DFT results

MgB2C2 (Pmmn) | r²SCAN | magnetic moment per formula unit: 0.00 μB
TiSi<sub>2</sub>N<sub>4</sub> (P-3m1) | r²SCAN+rVV10 | net moment: 0.00 μB/formula unit
Ag<sub>2</sub>InGaSe<sub>4</sub> (I-4) | HSE06+D3 | magnetic moment: 0.00 μB/formula unit
cubic Mn<sub>3</sub>Ga (Fm-3m) | GGA-PBEsol (remark: not the ground state) | total spin moment per formula unit: 2.95 μB
Ho<sub>2</sub>Th (Immm) | r²SCAN (remark: 4f moments left out) | net moment: 0.00 μB/formula unit
TbNiZn<sub>11</sub> (C2/m) | r²SCAN (remark: 4f moments left out) | magnetic moment per formula unit: 0.00 μB
RhSbTe (P2<sub>1</sub>3) | optB86b-vdW | net moment per formula unit: 0.00 μB
Y36CrW5O72 (P-1) | r²SCAN | total magnetic moment: 0.00 μB/formula unit
CrCu<sub>2</sub>ZnN (P4/mmm) | GGA-PBEsol (remark: another spin order may be lower) | total spin moment: 1.27 μB/formula unit
Mg<sub>2</sub>CoSe<sub>3</sub> (P4/nmm) | r²SCAN+rVV10 | net magnetic moment: 0.00 μB/formula unit
Cr4NiP (P4/mcc) | GGA-PBE | net magnetic moment: 0.00 μB per formula unit
MnCrGe<sub>2</sub> (Fm-3m) | LDA (remark: another spin order may be lower) | total magnetic moment per formula unit: 2.48 μB
Rb<sub>3</sub>WO<sub>4</sub>F (P6<sub>3</sub>mc) | r²SCAN | total magnetic moment: 0.00 μB/formula unit
Sr<sub>2</sub>RuTlO<sub>6</sub> (Fm-3m) | SCAN+rVV10 (remark: not the ground state) | magnetic moment: 3.0 μB/formula unit
Rb<sub>2</sub>Ti<sub>4</sub>O<sub>9</sub> (P6<sub>3</sub>/m) | r²SCAN | M<sub>tot</sub>: 0.00 μB per formula unit
In<sub>2</sub>S (P-3m1) | GGA-PBEsol | total magnetic moment per formula unit: 0.00 μB